ScZr₂TaO [P4/mmm] by r2SCAN -> plasma frequency 4.42 eV, rms Fermi velocity 4.74 ×10⁵ m/s, resistivity times mean free path 12.2 ×10⁻¹⁶ Ω m²
NdRuAsO [P4/nmm] by r2SCAN -> plasma frequency 2.67 eV, rms Fermi velocity 4.59 ×10⁵ m/s, resistivity times mean free path 33.4 ×10⁻¹⁶ Ω m², lowest plasma frequency 0.35 eV, highest plasma frequency 3.26 eV, resistivity times mean free path along best axis 22.4 ×10⁻¹⁶ Ω m²
Pd8Bi2S [Immm] by r2SCAN -> plasma frequency 3.34 eV, rms Fermi velocity 3.91 ×10⁵ m/s, resistivity times mean free path 19.2 ×10⁻¹⁶ Ω m², lowest plasma frequency 2.42 eV, highest plasma frequency 4.22 eV, resistivity times mean free path along best axis 13.4 ×10⁻¹⁶ Ω m²
hollandite KIr₄O₈ [C2/m] by r2SCAN -> plasma frequency 1.11 eV, rms Fermi velocity 1.50 ×10⁵ m/s, resistivity times mean free path 63.6 ×10⁻¹⁶ Ω m², lowest plasma frequency 0.40 eV, highest plasma frequency 1.43 eV, resistivity times mean free path along best axis 42.1 ×10⁻¹⁶ Ω m²
Ti6CP2 [P-62m] by r2SCAN -> plasma frequency 1.88 eV, rms Fermi velocity 2.16 ×10⁵ m/s, resistivity times mean free path 33.3 ×10⁻¹⁶ Ω m², lowest plasma frequency 1.76 eV, highest plasma frequency 2.10 eV, resistivity times mean free path along best axis 28.7 ×10⁻¹⁶ Ω m²
Ba3CaPt [Pm-3m] by r2SCAN -> plasma frequency 2.63 eV, rms Fermi velocity 4.61 ×10⁵ m/s, resistivity times mean free path 33.4 ×10⁻¹⁶ Ω m²
CaScAgAu [F4̄3m] by r2SCAN -> plasma frequency 5.67 eV, rms Fermi velocity 5.98 ×10⁵ m/s, resistivity times mean free path 9.68 ×10⁻¹⁶ Ω m²
MgAgSb [F-43m] by r2SCAN+rVV10 -> plasma frequency 2.52 eV, rms Fermi velocity 6.68 ×10⁵ m/s, resistivity times mean free path 52.7 ×10⁻¹⁶ Ω m²
Ba₂Ge₂Si [C2/m] by r2SCAN -> plasma frequency 2.58 eV, rms Fermi velocity 4.87 ×10⁵ m/s, resistivity times mean free path 40.2 ×10⁻¹⁶ Ω m², lowest plasma frequency 1.32 eV, highest plasma frequency 3.61 eV, resistivity times mean free path along best axis 23.8 ×10⁻¹⁶ Ω m²
Zr3Ag2In4 [C2/m] by r2SCAN -> plasma frequency 3.01 eV, rms Fermi velocity 4.30 ×10⁵ m/s, resistivity times mean free path 25.0 ×10⁻¹⁶ Ω m², lowest plasma frequency 2.15 eV, highest plasma frequency 4.18 eV, resistivity times mean free path along best axis 14.6 ×10⁻¹⁶ Ω m²
La₃Au₅Zn₆ [Immm] by r2SCAN -> plasma frequency 3.84 eV, rms Fermi velocity 5.04 ×10⁵ m/s, resistivity times mean free path 18.4 ×10⁻¹⁶ Ω m², lowest plasma frequency 3.18 eV, highest plasma frequency 4.68 eV, resistivity times mean free path along best axis 13.1 ×10⁻¹⁶ Ω m²
MoCr [Imma] by r2SCAN -> plasma frequency 4.81 eV, rms Fermi velocity 6.25 ×10⁵ m/s, resistivity times mean free path 13.8 ×10⁻¹⁶ Ω m², lowest plasma frequency 4.15 eV, highest plasma frequency 5.12 eV, resistivity times mean free path along best axis 12.1 ×10⁻¹⁶ Ω m²
Mg₂NiZn₂ [Ibam] by r2SCAN -> plasma frequency 4.70 eV, rms Fermi velocity 6.99 ×10⁵ m/s, resistivity times mean free path 17.1 ×10⁻¹⁶ Ω m², lowest plasma frequency 3.88 eV, highest plasma frequency 5.87 eV, resistivity times mean free path along best axis 11.4 ×10⁻¹⁶ Ω m²
Y₃Mg₃RhAl₂ [P6̄2m] by r2SCAN -> plasma frequency 3.30 eV, rms Fermi velocity 3.37 ×10⁵ m/s, resistivity times mean free path 16.7 ×10⁻¹⁶ Ω m², lowest plasma frequency 3.07 eV, highest plasma frequency 3.73 eV, resistivity times mean free path along best axis 12.9 ×10⁻¹⁶ Ω m²
La₃AgAl₃Si₂ [P6̄2m] by r2SCAN -> plasma frequency 2.69 eV, rms Fermi velocity 3.71 ×10⁵ m/s, resistivity times mean free path 26.8 ×10⁻¹⁶ Ω m², lowest plasma frequency 2.03 eV, highest plasma frequency 2.97 eV, resistivity times mean free path along best axis 23.1 ×10⁻¹⁶ Ω m²
Zr₆CN [P3̄1c] by r2SCAN -> plasma frequency 2.30 eV, rms Fermi velocity 2.14 ×10⁵ m/s, resistivity times mean free path 21.2 ×10⁻¹⁶ Ω m², lowest plasma frequency 2.25 eV, highest plasma frequency 2.39 eV, resistivity times mean free path along best axis 20.3 ×10⁻¹⁶ Ω m²
Sr₂Au₆Zn₃ [R3̄c] by r2SCAN -> plasma frequency 4.38 eV, rms Fermi velocity 6.68 ×10⁵ m/s, resistivity times mean free path 18.2 ×10⁻¹⁶ Ω m², lowest plasma frequency 4.28 eV, highest plasma frequency 4.58 eV, resistivity times mean free path along best axis 17.1 ×10⁻¹⁶ Ω m²
Li₃Pt₂Ge₂ [R3̄m] by r2SCAN -> plasma frequency 6.27 eV, rms Fermi velocity 8.72 ×10⁵ m/s, resistivity times mean free path 11.6 ×10⁻¹⁶ Ω m², lowest plasma frequency 3.45 eV, highest plasma frequency 7.28 eV, resistivity times mean free path along best axis 9.06 ×10⁻¹⁶ Ω m²
TiVIr₆ [P4/mmm] by r2SCAN -> plasma frequency 4.71 eV, rms Fermi velocity 5.16 ×10⁵ m/s, resistivity times mean free path 12.3 ×10⁻¹⁶ Ω m², lowest plasma frequency 4.69 eV, highest plasma frequency 4.72 eV, resistivity times mean free path along best axis 12.2 ×10⁻¹⁶ Ω m²
NaTa₂Te₄ [C2/m] by r2SCAN+rVV10 -> plasma frequency 1.93 eV, rms Fermi velocity 3.22 ×10⁵ m/s, resistivity times mean free path 44.5 ×10⁻¹⁶ Ω m², lowest plasma frequency 1.48 eV, highest plasma frequency 2.57 eV, resistivity times mean free path along best axis 28.4 ×10⁻¹⁶ Ω m²
Nb₂Ni₃B₂ [Cmmm] by r2SCAN -> plasma frequency 3.28 eV, rms Fermi velocity 2.91 ×10⁵ m/s, resistivity times mean free path 14.7 ×10⁻¹⁶ Ω m², lowest plasma frequency 2.13 eV, highest plasma frequency 3.90 eV, resistivity times mean free path along best axis 11.3 ×10⁻¹⁶ Ω m²
YAu₆Ga [C2/m] by r2SCAN -> plasma frequency 4.86 eV, rms Fermi velocity 7.65 ×10⁵ m/s, resistivity times mean free path 16.7 ×10⁻¹⁶ Ω m², lowest plasma frequency 3.89 eV, highest plasma frequency 5.38 eV, resistivity times mean free path along best axis 14.3 ×10⁻¹⁶ Ω m²